Computed values

Calculations on Pa2Se5 (space group C2/c) with r²SCAN+rVV10 yield a cell volume (Z = 4) of 696.6 Å³.
Calculations on beta-CuCl with PBE yield a cell volume of 79.60 Å³ and a number of atoms in the cell of 4.
With PBEsol, we obtain for hexagonal intermetallic YZrZn6 (space group P-6m2) a cell volume (Z = 1) of 133.1 Å³ and a volume per atom of 16.64 Å³.
With MS1, we obtain for trigonal indium gallium aluminum antimonide (In2Ga3AlSb6) (space group P3m1) a cell volume (12 atoms) of 374.6 Å³.
With PBEsol, we obtain for BiSbTe2Se2 (space group Cm) (remark: doubtful: the cell's symmetry or starting geometry may have kept it from a lower structure) a cell volume of 384.9 Å³, a number of formula units Z of 2 and a volume per atom of 32.08 Å³.
With r²SCAN+U, we obtain for orthorhombic lithium cobalt vanadium oxide (LiCoV4O8) (space group Imm2) a cell volume of 290.6 Å³ and a number of atoms in the cell of 28.
With PBEsol, we obtain for Ca6Sn2O (space group P-3m1) a cell volume of 230.3 Å³, a number of formula units Z of 1 and a volume per atom of 25.59 Å³.
Calculations on monoclinic cesium rubidium palladium fluoride (CsRb2PdF6) (space group P21/c) with r2SCAN yield a cell volume of 410.2 Å³, a number of atoms in the cell of 20 and a volume per atom of 20.51 Å³.